r²SCAN run on InP [P42/mnm, no. 136] finished: volume of the unit cell (Z = 4) = 217.0 Å³, volume per atom = 27.12 Å³
SCAN run on B2 AlPd [Pm-3m, no. 221] finished: volume of the unit cell = 27.88 Å³, number of atoms in the cell = 2